Calculated properties

- Ca3Pd4Ge4 (I-43m): DFT (r2SCAN) cell volume V (22 atoms) 455.4 Å³
- Ta4La2SiGe3C2 (I4mm): DFT (r2SCAN) cell volume V 432.8 Å³, number of formula units Z 2, volume per atom 18.04 Å³
- WNiSi (Cmcm): DFT (r2SCAN) cell volume V 290.9 Å³, number of formula units Z 8
- Ag6AuSn (Pmm2): r²SCAN+rVV10 cell volume V (Z = 1) 141.3 Å³